Ti₂Ni₃Si₄ (space group P3̄m1, #164) by r²SCAN -> unit-cell volume 126.3 Å³, number of formula units Z 1, volume per atom 14.03 Å³
HfVSn (space group I4/mmm, #139) by rev-vdW-DF2 -> unit-cell volume 234.5 Å³, number of atoms in the cell 12
AgSbS₂ (space group R3m, #160) by GGA-PBE -> unit-cell volume (hexagonal axes, Z = 3) 289.0 Å³
CeSbTe (space group P4/nmm, #129) by SevenNet-0 (machine-learned potential) -> unit-cell volume 178.7 Å³, number of atoms in the cell 6
Hf₃ZrN (space group Pm3̄m, #221) by r²SCAN -> unit-cell volume 91.14 Å³, number of formula units Z 1, volume per atom 18.23 Å³
RuPtNiSi6 (space group Imm2) by RPBE -> unit-cell volume 274.0 Å³, number of atoms in the cell 18
VF₃ (space group R3̄c, #167) by r2SCAN+U -> unit-cell volume (hexagonal axes, Z = 6) 301.7 Å³, volume per atom 12.57 Å³
KNaPb2Cl6 (space group R3) by r2SCAN+rVV10 -> unit-cell volume (hexagonal axes, 30 atoms) 907.8 Å³, volume per atom 30.26 Å³
ZrNbAl₂Ga₂ (space group Imm2, #44) by PET-MAD-S 1.6 (machine-learned potential) -> unit-cell volume (Z = 2) 193.8 Å³
Ba2ZrHfO6 (space group P4/mmm) by GGA-PBE -> unit-cell volume 150.2 Å³, number of atoms in the cell 10
Li₃V₄As₄ (space group P4mm, #99) by r²SCAN -> unit-cell volume 195.6 Å³, number of formula units Z 1, volume per atom 17.78 Å³
K6SbPTe8 (space group Amm2) by PET-OMat-S (machine-learned potential) -> unit-cell volume 1271 Å³, number of formula units Z 2
LiNbNCl (space group P6̄m2, #187) by r2SCAN+D3(BJ) -> unit-cell volume 103.8 Å³, number of atoms in the cell 8
ZrHf₃Si₄ (space group Pmmm, #47) by GGA-PBEsol -> unit-cell volume 137.0 Å³, number of atoms in the cell 8
NiMnO3 (space group C2/m) by r²SCAN -> unit-cell volume 378.0 Å³, number of formula units Z 8
YCu2Si2 (space group I4/mmm) by r2SCAN+rVV10 -> unit-cell volume (Z = 2) 154.5 Å³, volume per atom 15.45 Å³